Computed values

We ran r2SCAN+rVV10 on La4SnSb2 (I-42d) and found that its avg. Bader charge (La) is 1.33 e, its avg. Bader charge (Sn) is -1.83 e and its avg. Bader charge (Sb) is -1.74 e.
We ran r²SCAN on ScGe2 (I41/amd) and found that its absorption cross section per particle volume (C_abs/V) for a small sphere immersed in water, 400 to 700 nm is 15 μm²/μm³ and its absorption cross section per particle volume (C_abs/V) for a small sphere immersed in water, 700 to 1350 nm is 4.8 μm²/μm³.